Simulation summary

According to r²SCAN, MgZn2S3 (No. 44) has a me* along a of 0.22 m_e, a c-axis electron effective mass of 0.24 m_e and an electron mass parallel to the b-axis of 0.25 m_e.
According to r²SCAN, La2Cu3Sn6 (No. 107) has a Cu–Sn nearest-neighbor distance of 2.53 angstrom, a shortest Sn–Sn distance of 2.86 angstrom and a La–Cu nearest-neighbor distance of 3.29 angstrom.
At the r²SCAN level, Ni5SbP (No. 123) shows a nickel 3d occupation number per atom of 8.9, a centroid of the occupied Ni 3d PDOS (EF = 0) of -2.26 eV, an antimony 5s occupation number per atom of 1.6, a centroid of the occupied Sb 5s PDOS (EF = 0) of -11.26 eV, an antimony 5p occupation number per atom of 3.7 and a centroid of the occupied Sb 5p PDOS (EF = 0) of -5.39 eV.
According to r2SCAN+SOC, SrAuBi (I41md) (remark: doubtful: it includes the strain energy of another functional's geometry) has an energy per atom referenced to the P-6m2 structure of 44.17 meV/atom.